First-principles data

Formula, Space group, Functional, Remark, Result
GaB2Sb2P, Amm2, r2SCAN+rVV10, -, unit-cell volume (24 atoms) 553.4 Å³; volume per atom 23.06 Å³
In2GaAl3P3As3, Cm, PBEsol, -, cell volume (Z = 2) 556.3 Å³; volume per atom 23.18 Å³
RuPt, Pmmn, SOGGA, -, unit cell volume 55.98 Å³; number of atoms in the cell 4
WMoRh2, Cmmm, r2SCAN, -, unit cell volume 116.5 Å³; number of formula units Z 2
Ba2Au2AsP, Amm2, PBEsol, doubtful: it relaxed to a cell whose proportions differ from the given one's by over 8%, cell volume V (12 atoms) 308.4 Å³
K2AgTeI, R-3m, r2SCAN+rVV10, -, conventional cell volume (hexagonal axes) 1071 Å³; number of atoms in the cell 30
CaRhZn, Imma, PBEsol, -, cell volume V (12 atoms) 210.3 Å³; volume per atom 17.52 Å³
MgCd2O3, Cc, MACE-MPA-0+D3(BJ) (machine-learned potential), -, unit cell volume (24 atoms) 356.6 Å³
MgCd, Pmma, MACE-MPA-0 (machine-learned potential), -, volume of the unit cell 86.03 Å³; number of formula units Z 2
Ti5Nb3, P4/mmm, r2SCAN, -, cell volume (8 atoms) 142.1 Å³
Y2Mg3Zn5, Amm2, r2SCAN, -, unit cell volume (20 atoms) 407.1 Å³
La2GeCl2, R-3m, r2SCAN+D4, -, "cell volume V (hexagonal axes, 15 atoms) 467.7 Å³"
tantalum disulfide, R-3m, PBE+D3(BJ), -, "volume of the unit cell (hexagonal axes, 9 atoms) 171.2 Å³"
Sr8Be2GeSi5B4O28, P1, r2SCAN, -, unit cell volume 586.1 Å³; number of formula units Z 1; volume per atom 12.21 Å³
carbon ditelluride, Pbcn, HSE06+D3, -, unit-cell volume 463.3 Å³; number of atoms in the cell 12
ZrSnO4, C2/c, rigid-ion Morse (force field), -, volume of the conventional unit cell (24 atoms) 284.1 Å³
MoSi, P4/nmm, HSE06, -, unit cell volume 55.07 Å³; number of formula units Z 2; volume per atom 13.77 Å³
SiGe, C2/m, PET-OMat-S (machine-learned potential), -, unit cell volume 351.3 Å³; number of formula units Z 8
MgZn4Se2Te3, R3m, r2SCAN, -, volume of the conventional unit cell (hexagonal axes) 812.5 Å³; number of atoms in the cell 30
PaCu3, Pmmn, r2SCAN, -, conventional cell volume 129.9 Å³; number of formula units Z 2
Hg3AsS4Cl, P63mc, rVV10, -, unit-cell volume 452.3 Å³; number of formula units Z 2; volume per atom 25.13 Å³
AgLiHgSiS4, I-4, HSE06, -, unit-cell volume 345.0 Å³; number of formula units Z 2
BaP2HfO6, R-3, r2SCAN, -, "conventional cell volume (hexagonal axes, 30 atoms) 448.0 Å³"
Bi2SeTe2, R3m, PET-MAD-S 1.6+D3(BJ) (machine-learned potential), -, "cell volume (hexagonal axes, 15 atoms) 490.7 Å³; volume per atom 32.71 Å³"
NH4PCl4, C2/m, r2SCAN+D4, -, conventional cell volume 814.0 Å³; number of formula units Z 4
Mn2CrO6, Cm, r2SCAN+U, -, unit-cell volume (Z = 2) 176.6 Å³
AgAuIn2Te4, Fmm2, mBEEF, -, volume of the unit cell (Z = 4) 1177 Å³
InAl2NP2, Imm2, PBEsol, -, unit cell volume 218.1 Å³; number of formula units Z 2
BaLi4P2, Cmmm, LDA, -, unit-cell volume (Z = 2) 271.4 Å³
A15 V3Au, Pm-3n, PBEsol, -, volume of the unit cell (8 atoms) 111.1 Å³; volume per atom 13.89 Å³
MgZnO2, R3m, MACE-MPA-0+D3(BJ) (machine-learned potential), -, "unit cell volume (hexagonal axes, 12 atoms) 144.1 Å³"
AlIn2Se2S2, C2/m, r2SCAN, -, conventional cell volume 309.9 Å³; number of formula units Z 2